Computed values

Within r2SCAN, Ruddlesden-Popper Sr3Cr2O7 (space group #139) is found to have a bulk modulus of 159 GPa.
CrAl (space group #129) was studied in r2SCAN, where its Cr-3d N(E_F) per eV per Cr atom equals 0.54 and its Al-3p N(E_F) per eV per Al atom equals 0.11.
Within r2SCAN shifted to the HSE06 gap + spin-orbit coupling, FrCaBiCl6 (space group #149) is found to have an energy at which direct absorption first reaches 1 per micrometre of 3.93 eV, a calculated E_onset − E_g of 0.04 eV, an energy at which direct absorption first reaches 10 per micrometre of 3.95 eV, a linear absorption coefficient (direct transitions, 589 nm) of 0.00 per μm and an ideal solar cell efficiency for a 0.5 μm thick absorber with direct absorption only of 0.1 %.
Within r2SCAN, YScPt2Ga4 (space group #38) is found to have an elastic shear modulus of 60.0 GPa, a Young's modulus of elasticity of 155 GPa, a Poisson coefficient of 0.29, a density of 9.47 g cm⁻³, a bulk modulus of 121 GPa and an elastic anisotropy (universal index) of 0.71.